In<sub>3</sub>Pt<sub>3</sub>Sr (space group Pmmn, #59) was studied in r2SCAN meta-GGA, where its elastic constant (C44) equals 22.4 GPa, its elastic constant (C55) equals 15.9 GPa and its elastic constant (C66) equals 46.0 GPa.
Within r2SCAN+U, CoO<sub>6</sub>RhTe (space group P-31c, #163) is found to have an elastic constant (C11) of 313 GPa, an elastic constant (C12) of 153 GPa, an elastic constant (C13) of 86.7 GPa, an elastic constant (C33) of 164 GPa, an elastic constant (C44) of 63.2 GPa and an elastic constant (C15) of -12.7 GPa.